First-principles data

compound, space group, functional, ρ [g cm⁻³], energy above the convex hull of competing phases [meV/atom], cohesive energy per atom [eV per atom], density of states at the Fermi energy [per eV per atom]
trigonal InWO, P-3, r2SCAN+rVV10, 10.50, 65, 5.64, 0.27
Sc6Ag5, Immm, r2SCAN, 5.81, 85, 3.66, 0.76